Simulation summary

r²SCAN predicts that Ca4PdAl3 in No. 25 has a worst-axis resistivity scaling figure of merit ρ0 × λ of 51.3 ×10⁻¹⁶ Ω m².
r²SCAN gives LaNi4Si in No. 65 a minimum nickel–silicon bond distance d_min of 2.37 Å and a minimum lanthanum–nickel bond distance d_min of 2.81 Å.
r2SCAN shifted to the HSE06 gap gives SrIrF6·2H2O in No. 14 a static refractive index n(0) of 1.56, a clamped-ion dielectric permittivity ε(∞) of 2.42, an optical constant n at 589 nm of 1.59, a long-wavelength birefringence of 0.033, an optical anisotropy Δn (589 nm) of 0.056 and a direct absorption edge (α = 1 μm⁻¹) of 2.28 eV.
r2SCAN+rVV10 gives C13H16BNO2 in No. 15 a computed Eg (direct) of 3.94 eV.